{"formula": "Fe3 In2 O6", "sg": "P-1, #2", "xc": "r²SCAN+U", "shear modulus [GPa]": 53, "Young's modulus [GPa]": 137}
{"formula": "Sr2CuCrO3S", "sg": "P4/nmm", "xc": "r2SCAN meta-GGA", "shear modulus [GPa]": 62, "Young's modulus [GPa]": 156}
{"formula": "Al4Si2C5", "sg": "R-3m", "xc": "r²SCAN+rVV10", "shear modulus [GPa]": 143, "Young's modulus [GPa]": 342}
{"formula": "Ce1 Li1 O4 Ti1", "sg": "P4/nmm, #129", "xc": "r2SCAN meta-GGA", "shear modulus [GPa]": 57, "Young's modulus [GPa]": 148}
{"formula": "Ag3 Al1 In3", "sg": "R-3, #148", "xc": "r2SCAN meta-GGA", "shear modulus [GPa]": 22, "Young's modulus [GPa]": 60}
{"formula": "Pb4 Y5", "sg": "Cmce, #64", "xc": "r2SCAN meta-GGA", "shear modulus [GPa]": 28, "Young's modulus [GPa]": 73}
{"formula": "Na1 S2 Tm1", "sg": "R-3m, #166", "xc": "r2SCAN meta-GGA", "shear modulus [GPa]": 35.8, "Young's modulus [GPa]": 87.5, "Poisson ratio": 0.22, "density [g/cm³]": 4.86, "hydrostatic bulk modulus [GPa]": 50.8, "universal anisotropy index": 0.40}
{"formula": "TlScS2", "sg": "P63/mmc", "xc": "r2SCAN meta-GGA", "shear modulus [GPa]": 31.2, "Young's modulus [GPa]": 78.9, "Poisson ratio": 0.26, "density [g/cm³]": 5.61, "hydrostatic bulk modulus [GPa]": 55.7, "universal anisotropy index": 0.09}
{"formula": "Dy3 Ga1 O6", "sg": "Cmc21, #36", "xc": "r2SCAN meta-GGA", "shear modulus [GPa]": 70, "Young's modulus [GPa]": 183}
{"formula": "Ca3 Mn2 O12 Si3", "sg": "I41/a, #88", "xc": "r²SCAN+U", "shear modulus [GPa]": 63.8, "Young's modulus [GPa]": 167, "Poisson ratio": 0.31, "density [g/cm³]": 3.82, "hydrostatic bulk modulus [GPa]": 149, "universal anisotropy index": 0.08}
{"formula": "Ba2 O6 Rh1 Sb1", "sg": "Fm-3m, #225", "xc": "r2SCAN meta-GGA", "shear modulus [GPa]": 97.9, "Young's modulus [GPa]": 243, "Poisson ratio": 0.24, "density [g/cm³]": 7.36, "hydrostatic bulk modulus [GPa]": 158, "universal anisotropy index": 0.08}
{"formula": "Au1 Sc1 Y1", "sg": "Pnma, #62", "xc": "r2SCAN meta-GGA", "shear modulus [GPa]": 29.8, "Young's modulus [GPa]": 79.6, "Poisson ratio": 0.34, "density [g/cm³]": 7.70, "hydrostatic bulk modulus [GPa]": 81.2, "universal anisotropy index": 1.3}
{"formula": "Ba2 Cu2 O5", "sg": "Pna21, #33", "xc": "r²SCAN+U", "shear modulus [GPa]": 19, "Young's modulus [GPa]": 49}
{"formula": "Hf1 Ru2 Si1", "sg": "Fm-3m, #225", "xc": "r2SCAN meta-GGA", "shear modulus [GPa]": 122, "Young's modulus [GPa]": 314, "Poisson ratio": 0.29, "density [g/cm³]": 11.7, "hydrostatic bulk modulus [GPa]": 247, "universal anisotropy index": 0.15}
{"formula": "Cu4 Ti1 Zr1", "sg": "P4/mmm, #123", "xc": "r2SCAN meta-GGA", "shear modulus [GPa]": 36.1, "Young's modulus [GPa]": 99.7, "Poisson ratio": 0.38, "density [g/cm³]": 7.66, "hydrostatic bulk modulus [GPa]": 142, "universal anisotropy index": 15}
{"formula": "Na2 O13 Ti6", "sg": "C2/m, #12", "xc": "r2SCAN meta-GGA", "shear modulus [GPa]": 38.7, "Young's modulus [GPa]": 106, "Poisson ratio": 0.36, "density [g/cm³]": 3.51, "hydrostatic bulk modulus [GPa]": 122, "universal anisotropy index": 4.1}
{"formula": "Cs2 I6 O18 Sn1", "sg": "R-3, #148", "xc": "r2SCAN meta-GGA", "shear modulus [GPa]": 19.5, "Young's modulus [GPa]": 46.5, "Poisson ratio": 0.19, "density [g/cm³]": 5.05, "hydrostatic bulk modulus [GPa]": 25.0, "universal anisotropy index": 0.38}
{"formula": "Hf2AlN MAX phase", "sg": "P63/mmc", "xc": "r2SCAN meta-GGA", "shear modulus [GPa]": 120, "Young's modulus [GPa]": 290, "Poisson ratio": 0.21, "density [g/cm³]": 10.6, "hydrostatic bulk modulus [GPa]": 166, "universal anisotropy index": 0.08}
{"formula": "Ti2Mn2Fe2GeSi", "sg": "P-4m2", "xc": "r2SCAN meta-GGA", "shear modulus [GPa]": 44.7, "Young's modulus [GPa]": 120, "Poisson ratio": 0.34, "density [g/cm³]": 6.54, "hydrostatic bulk modulus [GPa]": 127, "universal anisotropy index": 7.9}
{"formula": "Cr1 O12 Ti6", "sg": "P-1, #2", "xc": "r²SCAN+U", "shear modulus [GPa]": 86.4, "Young's modulus [GPa]": 228, "Poisson ratio": 0.32, "density [g/cm³]": 4.60, "hydrostatic bulk modulus [GPa]": 208, "universal anisotropy index": 0.74}
{"formula": "Ag1 Bi1 Te2", "sg": "R-3m, #166", "xc": "r²SCAN+rVV10", "shear modulus [GPa]": 21, "Young's modulus [GPa]": 57}
{"formula": "Cl1 N1 U1", "sg": "P4/nmm, #129", "xc": "r2SCAN meta-GGA", "shear modulus [GPa]": 47.6, "Young's modulus [GPa]": 120, "Poisson ratio": 0.26, "density [g/cm³]": 8.77, "hydrostatic bulk modulus [GPa]": 79.2, "universal anisotropy index": 1.2}
{"formula": "Bi1 O3 V1", "sg": "Cc, #9", "xc": "r²SCAN+U", "shear modulus [GPa]": 62, "Young's modulus [GPa]": 158}
{"formula": "Ga2 Te3", "sg": "I41md, #109", "xc": "r²SCAN+rVV10", "shear modulus [GPa]": 13.3, "Young's modulus [GPa]": 33.1, "Poisson ratio": 0.25, "density [g/cm³]": 5.01, "hydrostatic bulk modulus [GPa]": 20.9, "universal anisotropy index": 1.8, "observed": "Ga2 Te3 (sphalerite, F-43m): density 5.75 g/cm³"}
{"formula": "PtIn6Ge2O9", "sg": "Fm-3m", "xc": "r²SCAN+rVV10", "shear modulus [GPa]": 57, "Young's modulus [GPa]": 152}
{"formula": "Bi1 Fe1 O4", "sg": "P2/c, #13", "xc": "r²SCAN+U", "shear modulus [GPa]": 73, "Young's modulus [GPa]": 191}
{"formula": "Cu3 Y5", "sg": "P4/mmm, #123", "xc": "r2SCAN meta-GGA", "shear modulus [GPa]": 30.7, "Young's modulus [GPa]": 78.4, "Poisson ratio": 0.28, "density [g/cm³]": 5.45, "hydrostatic bulk modulus [GPa]": 58.8, "universal anisotropy index": 0.01}
{"formula": "Au1 Mn2 Pd9", "sg": "P4/mmm, #123", "xc": "r2SCAN meta-GGA", "shear modulus [GPa]": 54.2, "Young's modulus [GPa]": 147, "Poisson ratio": 0.35, "density [g/cm³]": 11.6, "hydrostatic bulk modulus [GPa]": 166, "universal anisotropy index": 1.1}
{"formula": "Al1 Cu2 Ga1 La1", "sg": "I-4m2, #119", "xc": "r2SCAN meta-GGA", "shear modulus [GPa]": 40.3, "Young's modulus [GPa]": 105, "Poisson ratio": 0.31, "density [g/cm³]": 6.53, "hydrostatic bulk modulus [GPa]": 90.8, "universal anisotropy index": 1.1}
{"formula": "Zr3IrGa3Ge2", "sg": "P-62m", "xc": "r2SCAN meta-GGA", "shear modulus [GPa]": 24.7, "Young's modulus [GPa]": 69.8, "Poisson ratio": 0.42, "density [g/cm³]": 8.74, "hydrostatic bulk modulus [GPa]": 137, "universal anisotropy index": 4.8}
{"formula": "Na2SbAsSe4", "sg": "P-1", "xc": "r²SCAN+rVV10", "shear modulus [GPa]": 12, "Young's modulus [GPa]": 29}
{"formula": "La2 Pd2 Sn1", "sg": "Immm, #71", "xc": "r2SCAN meta-GGA", "shear modulus [GPa]": 26.7, "Young's modulus [GPa]": 72.2, "Poisson ratio": 0.35, "density [g/cm³]": 8.28, "hydrostatic bulk modulus [GPa]": 81.0, "universal anisotropy index": 0.45}